Simulation summary

Calculations on monoclinic BaSrAsSbO6 (Cm, No. 8) with GGA-PBEsol yield a modulus of rigidity (Hill average) of 52.04 GPa, an E_VRH of 136.6 GPa, a Hill-averaged Poisson ratio of 0.312, an aggregate compressional wave velocity V_P of 5.506 km s⁻¹ and a polycrystalline transverse sound velocity of 2.876 km s⁻¹.

Calculations on rhombohedral ordered In0.4Al0.6As0.6P0.4 (R3m, No. 160) with PET-OMat-S (machine-learned potential) yield a modulus of rigidity (Hill average) of 35.70 GPa, an E_VRH of 90.29 GPa, a C11 of 118.4 GPa, a C12 of 41.11 GPa, a C13 of 32.28 GPa and a C33 of 127.0 GPa.

Calculations on tetragonal CoPd2Ni9 (I4/mmm, No. 139) (I4/mmm order with 67% unlike pairs) with MACE-MPA-0 (machine-learned potential) yield a modulus of rigidity (Hill average) of 92.49 GPa, an E_VRH of 240.9 GPa, a maximum phonon frequency at Γ (simulation cell) of 279.3 cm-1, an energy relative to the P4/mmm ordering of 12.76 meV per atom, a Hill-averaged Poisson ratio of 0.302 and an aggregate compressional wave velocity V_P of 5.887 km s⁻¹.

With PET-MAD-S 1.6 (machine-learned potential), we obtain for monoclinic ordered Mg0.25Cd0.5Zn0.25Se (Pm, No. 6) a modulus of rigidity (Hill average) of 18.41 GPa, an E_VRH of 49.25 GPa, a Hill-averaged Poisson ratio of 0.338, an aggregate compressional wave velocity V_P of 3.907 km s⁻¹, a polycrystalline transverse sound velocity of 1.935 km s⁻¹ and a Debye temperature Θ_D from the average sound velocity of 216.6 K.

With PET-OMat-S (machine-learned potential), we obtain for Ta2HfSiC4 (P3m1) a modulus of rigidity (Hill average) of 60.58 GPa, an E_VRH of 163.6 GPa, a C11 of 277.3 GPa, a C12 of 126.2 GPa, a C13 of 149.4 GPa and a C33 of 235.6 GPa.

Calculations on cubic MgLu3O (Pm-3m, No. 221) with r²SCAN yield a modulus of rigidity (Hill average) of 53.99 GPa, an E_VRH of 132.2 GPa, a C11 of 142.0 GPa, a C12 of 49.07 GPa, a C44 of 59.70 GPa and a Hill-averaged Poisson ratio of 0.225.

With MACE-MPA-0 (machine-learned potential), we obtain for rhombohedral BaIrNiCu (R3m, No. 160) a modulus of rigidity (Hill average) of 31.17 GPa, an E_VRH of 82.52 GPa, a C11 of 194.1 GPa, a C12 of 83.28 GPa, a C13 of 21.35 GPa and a C33 of 111.5 GPa.

With PET-OMAD-S+D3(BJ) (machine-learned potential), we obtain for tetragonal RbLi2BN2 (I4/mmm, No. 139) a modulus of rigidity (Hill average) of 26.86 GPa, an E_VRH of 70.71 GPa, a C11 of 89.26 GPa, a C12 of 72.90 GPa, a C13 of 37.18 GPa and a C33 of 106.0 GPa.

Calculations on tetragonal Hf2Zr2VMoNi2 (I4mm, No. 107) with PET-OMat-S (machine-learned potential) yield a modulus of rigidity (Hill average) of 39.35 GPa, an E_VRH of 106.8 GPa, a maximum phonon frequency at Γ (simulation cell) of 212.3 cm-1, a ΔE_mix vs. P4mm HfZrMoNi and P4mm HfZrVNi of -7.210 meV per atom, a Hill-averaged Poisson ratio of 0.356 and an aggregate compressional wave velocity V_P of 4.286 km s⁻¹.

With PET-OMat-S (machine-learned potential), we obtain for orthorhombic TaWIrPt5 (Amm2, No. 38) (on the lattice of TaWIrCo5) a modulus of rigidity (Hill average) of 246.2 GPa, an E_VRH of 670.2 GPa, a Hill-averaged Poisson ratio of 0.361, an aggregate compressional wave velocity V_P of 6.633 km s⁻¹, a polycrystalline transverse sound velocity of 3.095 km s⁻¹ and a Debye temperature Θ_D from the average sound velocity of 448.6 K.

With N12, we obtain for BaSrAg2P2 (P-3m1) a modulus of rigidity (Hill average) of 38.62 GPa, an E_VRH of 95.43 GPa, a C11 of 139.2 GPa, a C12 of 45.91 GPa and a C13 of 30.83 GPa.

With GGA-PBEsol, we obtain for monoclinic MnCo3Ni (Cm, No. 8) (remark: doubtful: the run may have ended in a false, metastable or unconverged electronic or spin state) a modulus of rigidity (Hill average) of 125.5 GPa, an E_VRH of 320.6 GPa and a maximum phonon frequency at Γ (simulation cell) of 294.7 cm-1.

Calculations on tetragonal K2AgNbO4 (I-4, No. 82) with MACE-MPA-0 (machine-learned potential) yield a modulus of rigidity (Hill average) of 11.96 GPa, an E_VRH of 32.44 GPa, a C11 of 55.36 GPa, a C12 of 27.89 GPa, a C13 of 33.12 GPa and a C33 of 41.38 GPa.

Calculations on MgPd6Ga (P4/mmm) with PET-OMAD-S (machine-learned potential) yield a modulus of rigidity (Hill average) of 36.96 GPa, an E_VRH of 102.7 GPa, a C11 of 170.4 GPa, a C12 of 139.2 GPa, a C13 of 148.2 GPa and a C33 of 174.3 GPa.

With PET-MAD-S 1.6 (machine-learned potential), we obtain for hexagonal K4Na2PBi (P-6m2, No. 187) (on the lattice of K4Na2AsBi) a modulus of rigidity (Hill average) of 8.79 GPa, an E_VRH of 21.61 GPa, a C11 of 26.79 GPa, a C12 of 9.75 GPa, a C13 of 6.36 GPa and a C33 of 22.10 GPa.

With MACE-MPA-0 (machine-learned potential), we obtain for orthorhombic ordered Sr2Sb0.5As0.5 (Cmcm, No. 63) a modulus of rigidity (Hill average) of 17.85 GPa, an E_VRH of 44.00 GPa, a maximum phonon frequency at Γ (simulation cell) of 133.7 cm-1, a ΔE_mix vs. I4/mmm Sr2Sb and I4/mmm Sr2As of 12.09 meV per atom, a Hill-averaged Poisson ratio of 0.232 and an aggregate compressional wave velocity V_P of 3.473 km s⁻¹.

Calculations on rhombohedral Ga4Al3P3Sb4 (R3m, No. 160) with SevenNet-l3i5 (machine-learned potential) yield a modulus of rigidity (Hill average) of 26.09 GPa, an E_VRH of 67.39 GPa, a C11 of 89.60 GPa, a C12 of 35.18 GPa, a C13 of 34.63 GPa and a C33 of 97.41 GPa.

Calculations on orthorhombic W5Pt (Cmmm, No. 65) with PET-OMat-S (machine-learned potential) yield a modulus of rigidity (Hill average) of 86.40 GPa, an E_VRH of 235.4 GPa, a Hill-averaged Poisson ratio of 0.362, an aggregate compressional wave velocity V_P of 4.564 km s⁻¹, a polycrystalline transverse sound velocity of 2.123 km s⁻¹ and a Debye temperature Θ_D from the average sound velocity of 281.9 K.

With r²SCAN, we obtain for orthorhombic CsIO3 (Pmn2_1, No. 31) a modulus of rigidity (Hill average) of 14.97 GPa, an E_VRH of 37.13 GPa, a Hill-averaged Poisson ratio of 0.240, an aggregate compressional wave velocity V_P of 2.960 km s⁻¹, a polycrystalline transverse sound velocity of 1.731 km s⁻¹ and a Debye temperature Θ_D from the average sound velocity of 209.0 K.

Calculations on orthorhombic Zn2CdTe3 (Cmc2_1, No. 36) with Stillinger-Weber (force field) yield a modulus of rigidity (Hill average) of 20.17 GPa, an E_VRH of 53.16 GPa, a Hill-averaged Poisson ratio of 0.318, an aggregate compressional wave velocity V_P of 3.625 km s⁻¹, a polycrystalline transverse sound velocity of 1.873 km s⁻¹ and a Debye temperature Θ_D from the average sound velocity of 200.6 K.

Calculations on tetragonal CdGa2GeAs4 (I-42m, No. 121) with LDA yield a modulus of rigidity (Hill average) of 37.96 GPa, an E_VRH of 96.05 GPa, a C11 of 104.3 GPa, a C12 of 50.76 GPa, a C13 of 51.00 GPa and a C33 of 99.46 GPa.

With GGA-PBEsol, we obtain for Hg3S2Se (P31m) a modulus of rigidity (Hill average) of 14.90 GPa, an E_VRH of 41.08 GPa, a C11 of 77.54 GPa, a C12 of 49.58 GPa, a C13 of 41.26 GPa and a C33 of 89.46 GPa.

Calculations on orthorhombic ordered In0.2Ga0.8As0.6Sb0.4 (Imm2, No. 44) with MACE-MPA-0 (machine-learned potential) yield a modulus of rigidity (Hill average) of 25.38 GPa, an E_VRH of 65.37 GPa, a Hill-averaged Poisson ratio of 0.287, a Vickers hardness (empirical model) of 3.833 GPa, an aggregate compressional wave velocity V_P of 4.028 km s⁻¹ and a polycrystalline transverse sound velocity of 2.200 km s⁻¹.

With GGA-PBEsol, we obtain for monoclinic ordered Ga0.5Al0.5As (P2_1/m, No. 11) a modulus of rigidity (Hill average) of 37.45 GPa, an E_VRH of 94.29 GPa, a Hill-averaged Poisson ratio of 0.259, a Vickers hardness (empirical model) of 5.655 GPa and an aggregate compressional wave velocity V_P of 5.122 km s⁻¹.